DFT results

[DFT-r2SCAN] Ir3Au2B2 [P63/mmc]: magnetic moment = 0.00 μB per formula unit
[DFT-r2SCAN] AsNbTi [No. 129]: net magnetic moment = 0.00 μB per formula unit